Computed values

compound & symmetry & functional & remark & ΔEf [eV atom⁻¹] \\
\hline
tetragonal MgScIrPt intermetallic & P4mm & HSE06 hybrid DFT & doubtful: it includes the strain energy of another functional's geometry & -1.06 \\
orthorhombic Hf4Fe4Ir2Rh2Al3In & Fmm2 & HSE06 hybrid DFT & - & -0.60 \\
hexagonal TaTi5 intermetallic & P6/mmm & MACE-MPA-0 (machine-learned potential) & - & 0.03 \\
orthorhombic BaMgPtGa2 intermetallic & Imm2 & r2SCAN meta-GGA & - & -0.66 \\
tetragonal chromium ruthenium silicide CrRu3Si2 & P4/mmm & r2SCAN meta-GGA & - & -0.47 \\
tetragonal calcium yttrium manganese silicide CaY3Mn4Si4 & P4mm & r2SCAN meta-GGA & - & -0.61 \\
Ba2ZrTiSe6 & Fm-3m & rSCAN & doubtful: it includes the strain energy of another functional's geometry & -1.75 \\
Na2Cu(SO4)2·2H2O & P21/c & r2SCAN meta-GGA & - & -1.47 \\
monoclinic magnesium niobium ruthenium selenide MgNb2RuSe6 & P2/m & r²SCAN+rVV10 & - & -0.93 \\
AgGa2Se4 & I-4 & r²SCAN+rVV10 & - & -0.46 \\
orthorhombic Ti5Rh6Zn intermetallic & Immm & r2SCAN meta-GGA & - & -0.80 \\
Cs2TeI6 & Fm-3m & AM05 & - & -1.11 \\